DFT results

We ran r2SCAN on triclinic Ba8Sr3CaW4O24 [P-1] and found that its formation energy relative to the convex hull is 3 meV atom⁻¹, its E_coh is 6.11 eV atom⁻¹, its ρ is 6.71 g/cm³ and its formation energy E_f calculated with spin–orbit coupling (SOC) is -3.006 eV atom⁻¹.
When orthorhombic C3H5CdNO2S [P212121] is calculated with r2SCAN+rVV10, the formation energy relative to the convex hull is 152 meV atom⁻¹, the E_coh is 4.35 eV atom⁻¹ and the ρ is 3.07 g/cm³.
As measured, CsTbCdTe3 (Cmcm) has a density of 5.883 g/cm³ (orthorhombic, X-ray density). We ran r2SCAN+rVV10 on CsTbCdTe3 [Cmcm] (remark: 4f levels left out) and found that its formation energy relative to the convex hull is 0.0 meV atom⁻¹, its ρ is 5.89 g/cm³ and its formation energy E_f calculated with spin–orbit coupling (SOC) is -1.296 eV atom⁻¹.
We ran r2SCAN on rhombohedral Li4Y3ScS8 [R-3m] and found that its formation energy relative to the convex hull is 9 meV atom⁻¹, its E_coh is 4.98 eV atom⁻¹ and its ρ is 3.12 g/cm³.
When trigonal Cs3KCu2Cl6 [P-3m1] is calculated with r2SCAN+rVV10, the formation energy relative to the convex hull is 112 meV atom⁻¹, the E_coh is 3.29 eV atom⁻¹ and the ρ is 2.81 g/cm³.
We ran r2SCAN+rVV10 on monoclinic Cs3Pr2DyS6 [C2/m] (remark: 4f levels left out) and found that its formation energy relative to the convex hull is 7 meV atom⁻¹ and its ρ is 4.70 g/cm³.
When monoclinic Na3Sc2TiTe6 [C2/m] is calculated with r2SCAN+rVV10, the formation energy relative to the convex hull is 9 meV atom⁻¹, the E_coh is 3.90 eV atom⁻¹, the ρ is 4.82 g/cm³ and the formation energy E_f calculated with spin–orbit coupling (SOC) is -1.249 eV atom⁻¹.
When orthorhombic Dy2SnS5 [Pbam] is calculated with r2SCAN (remark: 4f levels left out), the formation energy relative to the convex hull is 17 meV atom⁻¹, the ρ is 6.04 g/cm³ and the formation energy E_f calculated with spin–orbit coupling (SOC) is -1.668 eV atom⁻¹.
When monoclinic C14H4Cl2N2O6 [P21/c] is calculated with r2SCAN+rVV10, the formation energy relative to the convex hull is 497 meV atom⁻¹, the E_coh is 5.35 eV atom⁻¹ and the ρ is 1.90 g/cm³.
When RaY2NiO5 [Immm] is calculated with r2SCAN+U, the formation energy relative to the convex hull is 0.0 meV atom⁻¹, the ρ is 7.16 g/cm³ and the formation energy E_f calculated with spin–orbit coupling (SOC) is -3.085 eV atom⁻¹.
When rhombohedral TlCd(NO2)3 [R3] is calculated with r2SCAN, the formation energy relative to the convex hull is 106 meV atom⁻¹, the E_coh is 3.63 eV atom⁻¹, the ρ is 4.93 g/cm³ and the formation energy E_f calculated with spin–orbit coupling (SOC) is -0.473 eV atom⁻¹.
When orthorhombic MgSn3Cl8 [C222] is calculated with r2SCAN+rVV10, the formation energy relative to the convex hull is 89 meV atom⁻¹, the E_coh is 3.27 eV atom⁻¹, the ρ is 3.08 g/cm³ and the formation energy E_f calculated with spin–orbit coupling (SOC) is -1.374 eV atom⁻¹.